{"compound": "C8H6AgN3", "space_group": "P21/c, monoclinic", "method": "r2SCAN+rVV10", "volume of the unit cell [Å³]": 717.8, "number of formula units Z": 4, "volume per atom [Å³]": 9.970}
{"compound": "IrSb", "space_group": "P63/mmc", "method": "r2SCAN", "volume of the unit cell (Z = 2) [Å³]": 78.24}
{"compound": "TaRhIrAl", "space_group": "Pmmm, orthorhombic", "method": "HSE06", "cell volume V (Z = 1) [Å³]": 59.31}
{"compound": "Ti2NbVO8", "space_group": "C2/m, monoclinic", "method": "PBE", "cell volume [Å³]": 262.1, "number of atoms in the cell": 24, "volume per atom [Å³]": 10.92}